Ba2SrSO6 (Fm-3m, no. 225) was studied in DFT-r2SCAN, where its cell volume V (40 atoms) equals 548.0 Å³.
Within DFT-r2SCAN, Ca6Al3Si8N18 (P1) is found to have a cell volume V of 414.4 Å³ and a number of atoms in the cell of 35.
Within DFT-HSE06, Pb3CdSSe3 (Cm) is found to have a cell volume V (16 atoms) of 433.2 Å³ and a volume per atom of 27.07 Å³.
Within DFT-PBE, Li7SbS2 (Immm, no. 71) is found to have a cell volume V of 335.8 Å³ and a number of atoms in the cell of 20.
Within optB88-vdW, LaSeCl (Pnma) is found to have a cell volume V of 306.2 Å³ and a number of atoms in the cell of 12.
Within PET-OMAD-S (machine-learned potential), BAl5P6 (Cm, no. 8) is found to have a cell volume V of 451.9 Å³ and a number of formula units Z of 2.
Within PET-MAD-S 1.6 (machine-learned potential), Ra2BiSb3O12 (C2, no. 5) is found to have a cell volume V of 602.8 Å³, a number of atoms in the cell of 36 and a volume per atom of 16.74 Å³.
Within DFT-r2SCAN, NiCu2Zn (P4/mmm, no. 123) is found to have a cell volume V of 46.00 Å³, a number of atoms in the cell of 4 and a volume per atom of 11.50 Å³.
CaIr2O6 (P-31m) was studied in DFT-r2SCAN, where its cell volume V equals 115.8 Å³ and its number of formula units Z equals 1.
Within DFT-r2SCAN, NiMoP2 (P63/mmc, no. 194) is found to have a cell volume V (8 atoms) of 107.0 Å³.
Within DFT-PBEsol, Hg5Mg2Se7 (R-3m) is found to have a cell volume V (hexagonal axes, Z = 3) of 935.9 Å³.
Ba2Mn2GeAs3 (Pm, no. 6) was studied in DFT-r2SCAN, where its cell volume V (16 atoms) equals 407.0 Å³.
GaAlPSb (Pmm2, no. 25) was studied in BLYP, where its cell volume V equals 107.2 Å³ and its number of atoms in the cell equals 4.
CdHfGeO5 (C2/c) was studied in DFT-r2SCAN, where its cell volume V (Z = 4) equals 421.4 Å³.
D022 VPt3 (I4/mmm) was studied in PBE0, where its cell volume V equals 118.9 Å³, its number of atoms in the cell equals 8 and its volume per atom equals 14.86 Å³.
Zr2Pt3SSe9 (Cm, no. 8) was studied in rev-vdW-DF2, where its cell volume V equals 671.7 Å³ and its number of formula units Z equals 2.
B2 MgAg (Pm-3m) was studied in revPBE, where its cell volume V equals 38.26 Å³ and its number of atoms in the cell equals 2.
ReTeS (F-43m, no. 216) was studied in r²SCAN+rVV10, where its cell volume V equals 1023 Å³ and its number of atoms in the cell equals 48.
Within DFT-r2SCAN, CaIr3B2 (P6/mmm, no. 191) is found to have a cell volume V of 79.56 Å³ and a number of formula units Z of 1.
Within r²SCAN+rVV10, InSnS2 (P4/mmm, no. 123) is found to have a cell volume V (4 atoms) of 92.64 Å³.
GeSiO4 (Cmmm, no. 65) was studied in rVV10, where its cell volume V equals 107.7 Å³, its number of atoms in the cell equals 12 and its volume per atom equals 8.971 Å³.
Within r²SCAN+rVV10, Cs2NaBiCl6 (Fm-3m) is found to have a cell volume V (Z = 4) of 1248 Å³ and a volume per atom of 31.21 Å³.
Sb4Te3Se3 (Cm, no. 8) was studied in MACE-MPA-0 (machine-learned potential), where its cell volume V equals 641.5 Å³ and its number of formula units Z equals 2.
Within MACE-MPA-0 (machine-learned potential), SiSn (P63mc, no. 186) is found to have a cell volume V of 109.5 Å³ and a number of atoms in the cell of 4.